Calculated properties

## Cs3CoO3 (space group Cmcm)
r²SCAN+U+rVV10 results
number of electrons in occupied 5p states per Cs atom: 5.9
centroid of the occupied Cs 5p PDOS (E$_{VBM}$ = 0): -8.23 eV
number of electrons in occupied 3d states per Co atom: 6.9
centroid of the occupied Co 3d PDOS (E$_{VBM}$ = 0): -4.31 eV
number of electrons in occupied 2p states per O atom: 5.2
centroid of the occupied O 2p PDOS (E$_{VBM}$ = 0): -1.88 eV

## triclinic Cs$_{2}$Hg$_{3}$Ge$_{2}$S$_{8}$ (space group P$\bar{1}$)
r²SCAN+rVV10 results
number of electrons in occupied 4p states per Ge atom: 2.2
number of electrons in occupied 3p states per S atom: 4.8
centroid of the occupied S 3p PDOS (E$_{VBM}$ = 0): -1.91 eV

## tetragonal TaGaAl$_{2}$ (space group I4/mmm)
r2SCAN meta-GGA results
number of electrons in occupied 5d states per Ta atom: 4.5
barycentre of the filled part of the Ta 5d band referenced to the Fermi energy: -2.57 eV
number of electrons in occupied 4s states per Ga atom: 1.1
barycentre of the filled part of the Ga 4s band referenced to the Fermi energy: -7.05 eV
number of electrons in occupied 4p states per Ga atom: 2.1
barycentre of the filled part of the Ga 4p band referenced to the Fermi energy: -4.57 eV

## trigonal Cs$_{3}$Ag$_{2}$YF$_{9}$ (space group P$\bar{3}$m1)
r2SCAN meta-GGA results
number of electrons in occupied 5p states per Cs atom: 5.9
barycentre of the filled part of the Cs 5p band referenced to the Fermi energy: -7.18 eV
number of electrons in occupied 4d states per Ag atom: 9.6
barycentre of the filled part of the Ag 4d band referenced to the Fermi energy: -2.22 eV
number of electrons in occupied 4d states per Y atom: 1.0
barycentre of the filled part of the Y 4d band referenced to the Fermi energy: -4.76 eV